formula & space group & functional & result \\
\hline
Ba2PuNbO6 & C2/m & DFT (r2SCAN) & μ_0M 0.37 T \\
Sc2CrRh5B2 & P4/mbm & DFT (r2SCAN) & unscreened intraband plasma energy 2.34 eV; smallest principal value of unscreened ħω_p 1.77 eV; lowest-energy plasmon 13.54 eV; opaque-surface solar absorptance α_sol 44 %; daylight transmission at 10 nm thickness 23 %; spectral width of the indefinite-permittivity range 0.00 eV \\
MgRhIrGe & F-43m & DFT (r2SCAN) & occupation n_4d per Rh atom 8.6; barycentre of the filled part of the Rh 4d band referenced to the Fermi energy -3.33 eV; occupation n_5d per Ir atom 8.4; barycentre of the filled part of the Ir 5d band referenced to the Fermi energy -3.53 eV; occupation n_4s per Ge atom 1.4; barycentre of the filled part of the Ge 4s band referenced to the Fermi energy -10.64 eV \\
Mg2ZnWN4 & I-42m & DFT (r2SCAN) & rms displacement of N along c at 298 K 0.075 Å; u_rms of N perpendicular to c at 298 K 0.072 Å \\
Mg2VBr6 & P-31m & r²SCAN+U+rVV10 & energy above the convex hull 0.0 meV per atom; D_calc 4.08 g cm⁻³ \\
NaTlS2 & P-6m2 & DFT (r2SCAN) & E_f -0.65 eV per atom \\
C8H12N2O2 & P21/c & r²SCAN+rVV10 & elastic constant C46 3.6 GPa \\
WRu3CoSi5 & P4mm & PET-OMat-S (machine-learned potential) & cell volume per atom 12.6 A^3/atom \\
KVCl5 & Imm2 & r²SCAN+U+rVV10 & electron density-of-states effective mass 12 m0; effective DOS N_c (T = 300 K) 9.8e+20 cm^-3; energy difference from the first conduction band to the next with the same spin 0.16 eV; energy distance to the bottom of the conduction band of opposite spin 0.76 eV; hole effective mass m_p* 9.4 m0; hole density-of-states effective mass 8.0 m0 \\
La2Rh2Au & P4/mbm & DFT (r2SCAN) & average interband dielectric loss factor ε″ over the 800–2500 nm band 30 \\
Ca2CrNb2O8 & P-1 & r²SCAN+U & energy above the convex hull 122 meV per atom; D_calc 4.51 g cm⁻³ \\
Sr2Au9Zn3 & C222 & DFT (r2SCAN) & closest Au–Zn contact distance 2.66 Å; smallest zinc–zinc separation d_min 2.66 Å; smallest gold–gold separation d_min 2.79 Å; closest Sr–Au contact distance 3.04 Å \\